Computed values

Cu₅Pd₆Hf [No. 65] by r²SCAN => cell volume 334.1 Å³, number of formula units Z 2
Cs2NaAlBr3F3 [Fmm2] by PET-MAD-S 1.6 (machine-learned potential) => unit cell volume (Z = 4) 1091 Å³
YIn₂ScN₄ [No. 156] by PBE => cell volume 129.0 Å³, number of atoms in the cell 8
VNa₂S₂F [No. 12] by PBEsol => volume of the conventional unit cell (Z = 2) 186.7 Å³
Cd₄SO₃ [No. 215] by PBEsol => conventional cell volume 144.9 Å³, number of formula units Z 1, volume per atom 18.12 Å³
Hf₂CN [No. 59] by MACE-MPA-0 (machine-learned potential) => volume of the unit cell (8 atoms) 96.06 Å³, volume per atom 12.01 Å³
Sc3Sb2S [P-3m1] by r²SCAN => unit cell volume 136.1 Å³, number of formula units Z 1
W₈SrBa₇O₃₂ [No. 82] by B3LYP => unit cell volume 1657 Å³, number of formula units Z 2, volume per atom 17.26 Å³